DFT results

We ran HSE03 on SrCa3Ru2Ga2 (space group Cm) and found that its cell volume V is 956.9 Å³, its number of atoms in the cell is 32 and its volume per atom is 29.90 Å³.
When AlB2-type MgB2 (space group P6/mmm) is calculated with PW91, the cell volume V (3 atoms) is 28.80 Å³ and the volume per atom is 9.599 Å³.
We ran DFT (PBEsol) on CaIrSi3 (space group I4mm) and found that its cell volume V is 170.9 Å³, its number of formula units Z is 2 and its volume per atom is 17.09 Å³.
When Au (space group I4/mmm) is calculated with CHGNet 0.3.0 (machine-learned potential) (remark: doubtful), the cell volume V (2 atoms) is 36.30 Å³.
We ran PET-OMat-S (machine-learned potential) on Hf3Ru3BiAsP (space group P-6) and found that its cell volume V is 156.2 Å³ and its number of atoms in the cell is 9.
We ran DFT (r2SCAN) on Mn3TaN4 (space group P-43m) and found that its cell volume V is 98.32 Å³, its number of formula units Z is 1 and its volume per atom is 12.29 Å³.
We ran PET-OMat-S (machine-learned potential) on Zr3TiMo4Ge4 (space group Pm) and found that its cell volume V is 206.8 Å³, its number of formula units Z is 1 and its volume per atom is 17.23 Å³.
We ran MACE-MPA-0 (machine-learned potential) on demicheleite-(I) (BiSI) (space group Pnma) and found that its cell volume V (12 atoms) is 403.4 Å³ and its volume per atom is 33.62 Å³.